Computed values

At the optB88-vdW level, CsCl-type AgLa (Pm-3m) shows a volume of the unit cell (Z = 1) of 54.68 Å³.
At the AM05 level, Cs2SnCl3Br (I4mm) shows a volume of the conventional unit cell (14 atoms) of 552.8 Å³ and a volume per atom of 39.48 Å³.
At the r²SCAN level, Na3Ni2O6 (C2/m) shows a conventional cell volume of 235.4 Å³ and a number of atoms in the cell of 22.
At the optB88-vdW level, molybdenum phosphide (P6_3/mmc) (remark: doubtful: it relaxed to a cell whose proportions differ from the given one's by over 8%) shows a cell volume V of 60.59 Å³ and a number of formula units Z of 2.
At the GGA-PBEsol level, Y2BiTe (Fd-3m) shows a cell volume V of 1865 Å³ and a number of atoms in the cell of 64.
At the PET-OMAD-S (machine-learned potential) level, MoNiSi (Pnma) shows a cell volume (12 atoms) of 149.2 Å³.
According to r²SCAN, BaSrCaWO6 (Cm) has a unit cell volume of 287.6 Å³, a number of atoms in the cell of 20 and a volume per atom of 14.38 Å³.
According to SevenNet-0 (machine-learned potential), HfVO4 (R-3m) has a volume of the unit cell (hexagonal axes, Z = 3) of 180.5 Å³.
At the r²SCAN level, Cs2MgI4 (I4/mmm) shows a unit cell volume of 654.8 Å³ and a number of formula units Z of 2.
According to r²SCAN, Sc2O (R-3m) has a cell volume (hexagonal axes, 9 atoms) of 140.0 Å³.
At the GGA-PBEsol level, LaSCl (Pnma) shows a conventional cell volume (Z = 4) of 274.5 Å³.
According to GGA-PBE, chalcopyrite ZnGeAs2 (I-42d) has a unit cell volume (16 atoms) of 375.8 Å³.
According to r²SCAN, BiThO2F3 (P2_1/m) has a volume of the unit cell of 225.1 Å³ and a number of atoms in the cell of 14.
According to r²SCAN, La2Pt8As (P4/mmm) has a unit cell volume of 201.6 Å³ and a number of formula units Z of 1.
According to BEEF-vdW, Ir2Pt (Immm) has a unit-cell volume (Z = 2) of 90.22 Å³ and a volume per atom of 15.04 Å³.
At the r²SCAN level, Zr2VRe3 (R-3m) shows a unit cell volume (hexagonal axes, Z = 3) of 308.2 Å³.
According to LDA, NiZnInSb (P3m1) has a volume of the unit cell of 73.28 Å³ and a number of atoms in the cell of 4.
According to PBE+U, EuIr3Pb6 (Cmcm) has a unit cell volume (40 atoms) of 1044 Å³.
According to MACE-MPA-0 (machine-learned potential), TiCu2Al5 (I4/mmm) has a unit cell volume of 229.6 Å³ and a number of atoms in the cell of 16.
At the r²SCAN level, Mg4Sb2O9 (P-3c1) shows a unit cell volume of 323.1 Å³ and a number of formula units Z of 2.
At the PET-MAD-S 1.6 (machine-learned potential) level, GaAl2N3 (P6_3mc) shows a unit cell volume (12 atoms) of 128.9 Å³.
According to r2SCAN+rVV10, SrLa3Sb2 (P4/nmm) has a volume of the conventional unit cell (12 atoms) of 402.0 Å³ and a volume per atom of 33.50 Å³.
According to r²SCAN, Ni3Pd4 (I4/mmm) has a conventional cell volume of 185.1 Å³, a number of formula units Z of 2 and a volume per atom of 13.22 Å³.
According to r2SCAN+U, ZnCoVO4 (Imma) has a unit cell volume (28 atoms) of 294.8 Å³ and a volume per atom of 10.53 Å³.